When MoSi2 (110)/1L-ZrNCl is calculated with r2SCAN+rVV10 with HSE06 band edges (remark: this method failed a lab check: a barrier's change between two contacts, against spectra), the Schottky barrier to the conduction band is 0.139 eV and the Schottky barrier to the valence band is 2.742 eV.